Calculated properties

zinc-blende GaSb (F-43m), Ga_Sb-Si_Sb complex | r2SCAN | binding energy (positive if they attract) (Ga_Sb(-2) + Si_Sb(-1) → Ga_Sb–Si_Sb(-3)): -0.43 eV
alpha-quartz SiO2, Zr_Si-K_i complex | PBE0 | binding energy (positive if they attract) (Zr_Si(0) + K_i(+1) → Zr_Si–K_i(+1)): 0.21 eV
β-Ga2O3, C_O-Ti_Ga complex | HSE06 | binding energy (positive if they attract) (Fermi level at mid-gap): -0.84 eV | binding energy (positive if they attract) (Fermi level at the conduction band's bottom): 0.51 eV | binding energy (positive if they attract) (between neutral defects): 0.20 eV
wurtzite AlN (P63mc), C_N-Mg_Al complex | PBE0 (remark: C_N–Mg_Al(+4) can rearrange into a lower defect; C_N–Mg_Al(+4) may not be converged; C_N(+4) may not be converged) | binding energy (positive if they attract) (C_N(+4) + Mg_Al(0) → C_N–Mg_Al(+4)): 2.99 eV
bixbyite In2O3 (Ia-3), Hf_In-Mg_In complex | HSE06 (remark: the host may rearrange around Mg_In(+1)) | binding energy (positive if they attract) (Fermi level at the host's own trapped hole's level): -0.12 eV
monoclinic HfO2 (P21/c), Sc_Hf-Si_Hf complex | PBE0 | binding energy (positive if they attract) (Sc_Hf(-1) + Si_Hf(+1) → Sc_Hf–Si_Hf(0)): 0.63 eV | binding energy (positive if they attract) (Sc_Hf(-1) + Si_Hf(0) → Sc_Hf–Si_Hf(-1)): 0.26 eV | binding energy (positive if they attract) (Sc_Hf(-1) + Si_Hf(-1) → Sc_Hf–Si_Hf(-2)): 0.15 eV
zircon (ZrSiO4), P_Si-Vac_Si complex | HSE06 (remark: P_Si–v_Si can rearrange into a lower defect; some electrons of P_Si(-3) may be the host's own; v_Si can rearrange into a lower defect) | binding energy (positive if they attract) (Fermi level at the host's own trapped electron's level): -0.73 eV
beta-Si3N4 (P63/m), Si on N's site next to Ti on Si's site | HSE06 (remark: some electrons of Si_N–Ti_Si(-4) may be the host's own; Si_N–Ti_Si(-4) may not be converged) | binding energy (positive if they attract) (Fermi level at the conduction band's bottom): -0.08 eV
InGaZnO4 (P2/m), N on O's site next to N on O's site, an ordered alloy | PBE0 (remark: the host may rearrange around N_O(+2)) | binding energy (positive if they attract) (N_O(0) + N_O(+2) → N_O–N_O(+2)): 2.52 eV
cubic Y2O3, F_O-F_O complex | HSE06 | binding energy (positive if they attract) (F_O(+1) + F_O(+1) → F_O–F_O(+2)): -0.28 eV | binding energy (positive if they attract) (F_O(0) + F_O(0) → F_O–F_O(0)): 0.49 eV | binding energy (positive if they attract) (F_O(-1) + F_O(0) → F_O–F_O(-1)): 0.36 eV | binding energy (positive if they attract) (F_O(-1) + F_O(-1) → F_O–F_O(-2)): -0.14 eV
CuAu-I ordered In0.5Ga0.5As, Si_In-Vac_Ga complex, long-range-ordered alloy | HSE06 (remark: Si_In–v_Ga can rearrange into a lower defect; v_Ga can rearrange into a lower defect) | binding energy (positive if they attract) (Si_In(+1) + v_Ga(-2) → Si_In–v_Ga(-1)): 0.65 eV | binding energy (positive if they attract) (Si_In(+1) + v_Ga(-3) → Si_In–v_Ga(-2)): 0.84 eV
ordered Hf0.5Zr0.5O2 (Pc), Ga_Hf-Ti_Hf complex, long-range-ordered alloy | r2SCAN (remark: some electrons of Ga_Hf–Ti_Hf(-4) may be the host's own; the host may rearrange around Ga_Hf–Ti_Hf(-4)) | binding energy (positive if they attract) (Ga_Hf(-2) + Ti_Hf(-2) → Ga_Hf–Ti_Hf(-4)): -0.34 eV